- RhAl$_{5}$Te$_{3}$O$_{18}$ (Cmm2, orthorhombic): r²SCAN modulus of elasticity in shear 135 GPa, Young's modulus E 338 GPa
- Cs2KCuF6 (Fm-3m): r²SCAN modulus of elasticity in shear 20.4 GPa, Young's modulus E 52.5 GPa, ν 0.29, crystallographic density D$_{x}$ 4.47 g/cm³, bulk modulus 41.0 GPa, universal elastic anisotropy index 0.31
- InFe$_{2}$Y$_{4}$Ge$_{4}$ (C2/m, monoclinic): r²SCAN modulus of elasticity in shear 56.3 GPa, Young's modulus E 139 GPa, ν 0.23, crystallographic density D$_{x}$ 6.45 g/cm³, bulk modulus 85.6 GPa, universal elastic anisotropy index 0.71
- FeBaN$_{2}$ (C2/c, monoclinic): r²SCAN modulus of elasticity in shear 25.9 GPa, Young's modulus E 68.9 GPa, ν 0.33, crystallographic density D$_{x}$ 5.62 g/cm³, bulk modulus 67.6 GPa, universal elastic anisotropy index 2.4